At the r2SCAN+rVV10 level, monoclinic Ba5GaAt5 (#12) shows an energy above hull (E_hull) of 21 meV per atom, an electronic density of states at the Fermi level N(EF) of 0.12 per eV per atom, a bare Sommerfeld coefficient of 3.0 mJ/(mol K²), a mass density of 5.48 g cm⁻³ and a formation enthalpy with spin-orbit coupling of -1.252 eV atom⁻¹. At the r2SCAN+U level, orthorhombic Sr5Ti4MoO15 (#65) shows an energy above hull (E_hull) of 5 meV per atom, an electronic density of states at the Fermi level N(EF) of 0.03 per eV per atom, a bare Sommerfeld coefficient of 1.5 mJ/(mol K²) and a mass density of 5.28 g cm⁻³. At the r2SCAN meta-GGA level, rhombohedral RhCu6 (#166) shows an energy above hull (E_hull) of 38 meV per atom, an E_coh per atom of 4.08 eV atom⁻¹, an electronic density of states at the Fermi level N(EF) of 0.31 per eV per atom, a bare Sommerfeld coefficient of 5.18 mJ/(mol K²) and a mass density of 9.67 g cm⁻³. At the r2SCAN+rVV10 level, La2YSe3 (P-3m1) shows an energy above hull (E_hull) of 2 meV per atom, an E_coh per atom of 5.68 eV atom⁻¹, an electronic density of states at the Fermi level N(EF) of 0.57 per eV per atom, a bare Sommerfeld coefficient of 8.10 mJ/(mol K²) and a mass density of 6.29 g cm⁻³. At the r2SCAN+rVV10 level, Au3Sn2Bi2 (C2/m) shows an energy above hull (E_hull) of 24 meV per atom, an E_coh per atom of 3.41 eV atom⁻¹, an electronic density of states at the Fermi level N(EF) of 0.35 per eV per atom, a bare Sommerfeld coefficient of 5.74 mJ/(mol K²), a mass density of 11.6 g cm⁻³ and a formation enthalpy with spin-orbit coupling of -0.053 eV atom⁻¹. According to r2SCAN meta-GGA, orthorhombic BaSrSn2 (#38) has an energy above hull (E_hull) of 9 meV per atom, an E_coh per atom of 3.40 eV atom⁻¹, an electronic density of states at the Fermi level N(EF) of 0.30 per eV per atom, a bare Sommerfeld coefficient of 2.80 mJ/(mol K²), a mass density of 5.12 g cm⁻³ and a formation enthalpy with spin-orbit coupling of -0.814 eV atom⁻¹. At the r2SCAN meta-GGA level, orthorhombic Ti6SnBi (#38) shows an energy above hull (E_hull) of 15 meV per atom, an E_coh per atom of 4.46 eV atom⁻¹, an electronic density of states at the Fermi level N(EF) of 0.57 per eV per atom, a bare Sommerfeld coefficient of 10.72 mJ/(mol K²), a mass density of 6.96 g cm⁻³ and a formation enthalpy with spin-orbit coupling of -0.235 eV atom⁻¹. According to r2SCAN meta-GGA, hexagonal SrCdSn (#186) has an energy above hull (E_hull) of 0.0 meV per atom, an E_coh per atom of 2.67 eV atom⁻¹, an electronic density of states at the Fermi level N(EF) of 0.05 per eV per atom, a bare Sommerfeld coefficient of 0.36 mJ/(mol K²), a mass density of 6.03 g cm⁻³ and a formation enthalpy with spin-orbit coupling of -0.631 eV atom⁻¹. In experiments on TaNbWMo (bcc, Im-3m), the density is 13.75 g/cm³ (as-cast, near-equiatomic). At the r2SCAN meta-GGA level, tetragonal TaNbWMo (#99) shows an energy above hull (E_hull) of 15 meV per atom, an E_coh per atom of 7.11 eV atom⁻¹, an electronic density of states at the Fermi level N(EF) of 0.57 per eV per atom, a bare Sommerfeld coefficient of 5.40 mJ/(mol K²), a mass density of 13.75 g cm⁻³ and a formation enthalpy with spin-orbit coupling of -0.114 eV atom⁻¹. At the r2SCAN meta-GGA level, orthorhombic Tb2FeC4 (#72) shows an energy above hull (E_hull) of 2 meV per atom, an electronic density of states at the Fermi level N(EF) of 0.04 per eV per atom, a bare Sommerfeld coefficient of 0.63 mJ/(mol K²), a mass density of 7.70 g cm⁻³ and a M_tot (excl. 4f) of 0.00 μB per formula unit. At the r2SCAN meta-GGA level, tetragonal Mg3AgIn2 (#123) shows an energy above hull (E_hull) of 18 meV per atom, an E_coh per atom of 2.28 eV atom⁻¹, an electronic density of states at the Fermi level N(EF) of 0.36 per eV per atom, a bare Sommerfeld coefficient of 5.10 mJ/(mol K²) and a mass density of 5.37 g cm⁻³. According to r2SCAN meta-GGA, URhGeO (P4/nmm) has an energy above hull (E_hull) of 22 meV per atom, an E_coh per atom of 6.22 eV atom⁻¹, an electronic density of states at the Fermi level N(EF) of 0.59 per eV per atom, a bare Sommerfeld coefficient of 5.56 mJ/(mol K²), a mass density of 10.69 g cm⁻³ and a formation enthalpy with spin-orbit coupling of -1.807 eV atom⁻¹. According to r2SCAN meta-GGA, tetragonal Sr2TaNb4O9 (#123) has an energy above hull (E_hull) of 8 meV per atom, an E_coh per atom of 6.75 eV atom⁻¹, an electronic density of states at the Fermi level N(EF) of 0.14 per eV per atom, a bare Sommerfeld coefficient of 5.3 mJ/(mol K²), a mass density of 6.98 g cm⁻³ and a formation enthalpy with spin-orbit coupling of -2.818 eV atom⁻¹. According to r2SCAN meta-GGA, tetragonal Fe4Zn3 (#139) has an energy above hull (E_hull) of 58 meV per atom, an E_coh per atom of 3.26 eV atom⁻¹, an electronic density of states at the Fermi level N(EF) of 0.55 per eV per atom, a bare Sommerfeld coefficient of 9.17 mJ/(mol K²) and a mass density of 7.88 g cm⁻³. According to r2SCAN+rVV10, orthorhombic Y4Te3Se (#65) has an energy above hull (E_hull) of 45 meV per atom, an E_coh per atom of 5.12 eV atom⁻¹, an electronic density of states at the Fermi level N(EF) of 0.41 per eV per atom, a bare Sommerfeld coefficient of 7.84 mJ/(mol K²), a mass density of 6.12 g cm⁻³ and a formation enthalpy with spin-orbit coupling of -1.661 eV atom⁻¹. According to r2SCAN meta-GGA, orthorhombic NbRu6In5 (#65) has an energy above hull (E_hull) of 105 meV per atom, an E_coh per atom of 4.81 eV atom⁻¹, an electronic density of states at the Fermi level N(EF) of 0.62 per eV per atom, a bare Sommerfeld coefficient of 17.5 mJ/(mol K²) and a mass density of 10.85 g cm⁻³.